Compound, Space group, measured, Theory, Result
AlCrSe3, "C2/m, no. 12", -, "the learned potential PET-OMATPES, at its own relaxed structure and not DFT's", "volume in a learned potential, at its own relaxed structure 21.91 Å³ per atom; formation energy in a learned potential, at its own relaxed structures -0.923 eV per atom; energy above rivals in a learned potential, at its own relaxed structures 83 meV per atom"
Ga2Te5, I4/m, -, r²SCAN+rVV10, highest mode slope 3.8 cm-1/GPa; highest mode Gruneisen parameter 0.37; least Gruneisen parameter of modes from 50 cm-1 0.2; bulk modulus 23 GPa
tribasic lead sulfate (H2O8Pb4S), -, refractive index = 2.1 (powder), r²SCAN+rVV10 shifted to the HSE06 gap, refractive index at long wavelengths 2.03; electronic permittivity 4.13; refractive index at 589 nm 2.09; birefringence at long wavelengths 0.075; birefringence at 589 nm 0.087; Abbe number 23
Au2CoPd2, "I4/mmm, no. 139", -, DFT (r2SCAN), shear modulus 40 GPa; Young's modulus 112 GPa